compound; space group; system; functional; remark; result
Mg₄P₆N₁₂S; I-43m; Mg self-interstitial (Mgᵢ); r²SCAN with HSE06 band edges; further charges may be stable; "(+/2+) double donor level above the valence band 4.60 eV; (+/2+) double donor level below the conduction band 1.75 eV; (0/+) donor level above the valence band 5.06 eV; (0/+) donor level below the conduction band 1.29 eV"
diantimony trisulfide (Sb₂S₃); C2/m; S self-interstitial (Sᵢ); HSE06; -; "(0/2+) transition level above the valence band 0.47 eV; (0/2+) transition level below the conduction band 1.14 eV; (2−/0) transition level above the valence band 1.10 eV; (2−/0) transition level below the conduction band 0.50 eV"
ZnInGaO4; R3m; P on O's site, site 3a at 0 0 0.1; HSE06; further charges may be stable; "(+/3+) transition level above the valence band 1.96 eV; (+/3+) transition level below the conduction band 1.07 eV; (−/+) transition level above the valence band 2.99 eV; (−/+) transition level below the conduction band 0.04 eV"
SnB₂O₃F₂; P31m; S-for-F substitution (S_F); HSE06; further charges may be stable; "(−/0) acceptor level above the valence band 1.77 eV; (−/0) acceptor level below the conduction band 4.03 eV"
Sr₄RhTaO₈; Cmmm; N-for-O substitution (N_O), site 8o at 0.25 0 0.25; HSE06; -; "(0/+) donor level above the valence band 0.53 eV; (0/+) donor level below the conduction band 2.97 eV; (−/0) acceptor level above the valence band 0.91 eV; (−/0) acceptor level below the conduction band 2.59 eV"
BaCu2GeS4; P3121; Ge vacancy; HSE06; further charges may be stable; "(4−/2−) transition level above the valence band 2.30 eV; (4−/2−) transition level below the conduction band 0.09 eV"
Mg₂GaPN₄; Pmn2₁; C-for-N substitution (C_N), site 4b at 0.22 0.81 0.09; HSE06; -; "(−/0) acceptor level above the valence band 1.71 eV; (−/0) acceptor level below the conduction band 2.33 eV"
amorphous La₄₀O₆₀; -; Ni-for-La substitution (Ni_La), mean over sites; HSE06; "this method failed its lab check; a learned potential made the glass"; "(−/+) transition level above the valence band 1.21 eV; (−/+) transition level below the conduction band 3.53 eV"
InGa₂N₃; Cmc2₁; Ga vacancy (V_Ga); HSE06; further charges may be stable; "(2−/−) double acceptor level above the valence band 1.64 eV; (2−/−) double acceptor level below the conduction band 0.53 eV"
K₃Cd₂SbO₆; C2/m; K on the Cd site (K_Cd); DD-RSH-CAM; further charges may be stable; "(−/0) acceptor level above the valence band 1.67 eV; (−/0) acceptor level below the conduction band 3.24 eV"
wurtzite-stannite Cu₂HgSiSe₄; -; Mg-for-Cu substitution (Mg_Cu); r²SCAN with HSE06 band edges; further charges may be stable; "(0/+) donor level above the valence band 1.04 eV; (0/+) donor level below the conduction band 0.01 eV"
beta-zinc diphosphide; P2₁/c; Ge-for-P substitution (Ge_P), site 4e at 0.08 0.74 0.89; DD-RSH-CAM; -; "(0/+) donor level above the valence band 0.41 eV; (0/+) donor level below the conduction band 1.05 eV; (−/0) acceptor level above the valence band 1.01 eV; (−/0) acceptor level below the conduction band 0.45 eV"